DFT results

[r2SCAN] Fe2Ni9Au (P4/mmm, #123): site-resolved magnetic moment (Fe) = 3.15 μ_B, site-resolved magnetic moment (Au) = 0.04 μ_B
[r2SCAN] La3Au4Si4 (Immm, #71): bare intraband plasma frequency ħω_p = 2.98 eV, minimum Drude plasma frequency over polarization directions = 1.97 eV, energy of the lowest plasmon mode = 13.04 eV, opaque-surface solar absorptance α_sol = 49 %, T_vis of a 10 nm film = 29 %, hyperbolic spectral bandwidth Δ(ħω) = 0.00 eV
[r²SCAN+rVV10] Ag2NOF7 (P1), (-113) surface (remark: may be polar): surface energy σ = 0.29 J m⁻²
[r2SCAN] K3AgMg2F9 (C2/m, #12): net magnetization = 0.00 μB/atom
[Boltzmann equation in the hybrid HSE06] Ba6Ni5O15 (R32, #155), temperature: 300 (remark: without scattering by spins): orientationally averaged κph at T = 300 K from the BTE with HSE06 force constants = 2.14 W/mK, lattice contribution to the thermal conductivity at 300 K, minimized over direction (Boltzmann equation, HSE06 hybrid functional) = 1.84 W/mK, ratio of κL along the most conductive direction to that along the least conductive at 300 K (Boltzmann transport, HSE06) = 1.49
[r²SCAN with HSE06 band edges] cooperite (platinous sulfide), sulfur-site chlorine, in the growth that favours it most (remark: further charges may be stable): defect formation energy at mid-gap = 1.49 eV
[r²SCAN+rVV10] Cs2RbSr2Cl7 (I4/mmm, #139): E_f = -2.58 eV atom⁻¹
[r²SCAN+rVV10] MgZnTe2 (I-42d, #122): B/G = 2.53, longitudinal wave velocity = 3.83 km s⁻¹, transverse sound velocity = 1.95 km s⁻¹, mean sound velocity vm = 2.18 km s⁻¹, Debye temperature (ΘD) = 208 K, minimum lattice thermal conductivity = 0.44 W/mK
[r2SCAN] Hf2AgZn (P4mm, #99): wavelength of the dip in R(λ) = 630 nm, reflectance at the dip minimum = 53 %
[r2SCAN] La3Si (Cmcm, #63): elastic constant C44 = 15.5 GPa, elastic constant C55 = 28.9 GPa, elastic constant C66 = 17.8 GPa
[r²SCAN+rVV10] Ba3As2P (P-62m, #189), at 300 K: 50% thermal conductivity accumulation frequency = 39 cm-1, 90% thermal conductivity accumulation frequency = 83 cm-1
[r²SCAN+D3(BJ)] Ca4O4Br3Cl (Cm): volume = 21.0 Å^3/atom